Calculations on ordered HgSe₀.₂Te₀.₈ [I-4m2] with Stillinger-Weber (force field) yield a unit-cell volume of 650.7 Å³ and a number of atoms in the cell of 20.